Computed values

1. Ba2Mg3Si4 in C2/m: r2SCAN shortest Si–Si distance 2.40 Å, Mg–Si nearest-neighbor distance 2.73 Å, Ba–Si nearest-neighbor distance 3.42 Å
2. V3O4F2 in P1: r2SCAN+U V–O nearest-neighbor distance 1.80 Å, V–F nearest-neighbor distance 2.02 Å
3. Hf2Co3Ru in P63/mmc: r2SCAN shortest Co–Co distance 2.35 Å, Co–Ru nearest-neighbor distance 2.56 Å, Hf–Co nearest-neighbor distance 2.84 Å
4. TaV3C2 in Imma: r2SCAN V–C nearest-neighbor distance 1.98 Å, Ta–C nearest-neighbor distance 2.12 Å
5. LiFePtO4 in Imma: r2SCAN+U Li–O nearest-neighbor distance 1.98 Å, Fe–O nearest-neighbor distance 2.02 Å, Pt–O nearest-neighbor distance 2.03 Å
6. Ba4Pt9In13 in P-6m2: r2SCAN Pt–In nearest-neighbor distance 2.70 Å, Ba–In nearest-neighbor distance 3.54 Å, Ba–Pt nearest-neighbor distance 3.55 Å
7. CaZrGeO5 in P-1: r2SCAN Ge–O nearest-neighbor distance 1.74 Å, Zr–O nearest-neighbor distance 2.02 Å, Ca–O nearest-neighbor distance 2.27 Å
8. Zr4CP2N in P-3m1: r2SCAN Zr–N nearest-neighbor distance 2.34 Å, Zr–C nearest-neighbor distance 2.36 Å, Zr–P nearest-neighbor distance 2.65 Å
9. Pd6GeAs2 in P-62m: r2SCAN Pd–As nearest-neighbor distance 2.49 Å, Pd–Ge nearest-neighbor distance 2.52 Å
10. BiAl(PO4)2 in C2/m: r2SCAN P–O nearest-neighbor distance 1.50 Å, Al–O nearest-neighbor distance 1.81 Å, Bi–O nearest-neighbor distance 2.40 Å
11. Ni3CuAl2 in Cmmm: r2SCAN Ni–Al nearest-neighbor distance 2.47 Å, Ni–Cu nearest-neighbor distance 2.47 Å
12. Sc2Au3In5 in Cmc21: r2SCAN Au–In nearest-neighbor distance 2.69 Å, Sc–Au nearest-neighbor distance 2.86 Å, Sc–In nearest-neighbor distance 3.15 Å